DFT results

formula & space group & functional & plasma frequency [eV] & v$_F$,rms [×10⁵ m/s] & resistivity–mean free path product (ρλ) [×10⁻¹⁶ Ω m²] & ω$_p$,min [eV] & largest principal value of ω$_p$ [eV] & ρλ along the most favorable axis [×10⁻¹⁶ Ω m²] \\
\hline
rhombohedral Ca$_3$TiNb$_3$N$_8$ & R$\bar{3}$m, No. 166 & r2SCAN meta-GGA & 2.99 & 5.05 & 28.0 & 2.72 & 3.11 & 26.5 \\
monoclinic La$_2$YB$_{10}$O$_{19}$ & C2, No. 5 & r2SCAN meta-GGA & 0.26 & 0.43 & 341 & 0.08 & 0.39 & 151 \\
Sc5Pt2 & Ibam & r2SCAN meta-GGA & 1.95 & 1.70 & 24.7 & 1.65 & 2.34 & 17.5 \\
trigonal Ta$_3$Cr$_8$Al & P3m1, No. 156 & r2SCAN meta-GGA & 2.85 & 2.89 & 19.1 & 2.33 & 3.08 & 17.6 \\
tetragonal Fe$_2$RhO$_6$ & P4$_2$/mnm, No. 136 & r2SCAN+U & 1.46 & 2.12 & 52.2 & 1.06 & 1.62 & 43.2 \\
tetragonal Y$_5$IrAu$_4$ & P4/mmm, No. 123 & r2SCAN meta-GGA & 4.89 & 6.04 & 13.1 & 4.11 & 5.24 & 11.2 \\
trigonal Cs$_3$AgCd$_2$F$_9$ & P$\bar{3}$m1, No. 164 & r2SCAN meta-GGA & 0.86 & 1.66 & 116 & 0.43 & 1.01 & 85.2 \\
hexagonal LaNiIr & P$\bar{6}$m2, No. 187 & r2SCAN meta-GGA & 1.78 & 2.66 & 52.4 & 1.63 & 2.03 & 52.1 \\
rhombohedral UCo$_3$ & R$\bar{3}$m, No. 166 & r2SCAN meta-GGA & 2.49 & 1.74 & 17.5 & 2.17 & 3.04 & 13.2 \\
tetragonal ScCo$_2$NiB & P4/mmm, No. 123 & r2SCAN meta-GGA & 1.85 & 3.65 & 61.0 & 1.77 & 2.00 & 58.8 \\
tetragonal LaRhSi$_3$ & I4mm, No. 107 & r2SCAN meta-GGA & 4.20 & 5.79 & 17.2 & 3.96 & 4.32 & 16.7 \\
monoclinic Mg$_6$PdBi$_3$ & P2$_1$/m, No. 11 & r2SCAN+rVV10 & 2.27 & 5.13 & 58.1 & 0.75 & 3.70 & 24.1 \\